DFT results

orthorhombic Zr3S in Cmcm by DFT (r2SCAN) => cell volume (Z = 4) 313.0 Å³